TiRuTe [F-43m] by DFT (r2SCAN) → lowest zone-centre optic mode frequency (negative when imaginary) 206.9 cm^-1, mean linear expansion coefficient α at 300 K 7.243 ppm/K, average Grüneisen parameter at 300 K 1.706, molar heat capacity at constant pressure and 300 K 70.17 J/(mol K), standard entropy at 298.15 K 89.22 J/(mol K)
Mg8Cd16Zn7MnSe32 [I-4], element: Mn by a learned potential, harmonic, at constant volume, without any electrons' part, on a structure that the potential relaxed and DFT didn't → MLIP harmonic CV(298 K) 1510 J/(mol K)